DFT results

formula; symmetry; method; result
strontium lanthanum iron oxide (SrLaFe₂O₆); R32; r2SCAN+U; "unscreened Drude plasma energy 2.50 eV; energy of the lowest plasmon mode 1.31 eV; extent of the optically clear region above the plasmon energy 0.00 eV; solar absorptance of an opaque sample 74 %; luminous transmittance of a 10 nm thick film 79 %; width of the hyperbolic region 0.00 eV"
Lu-Ag-Sn compound LuAgSn; P-62m; r2SCAN; E_f -0.53 eV per atom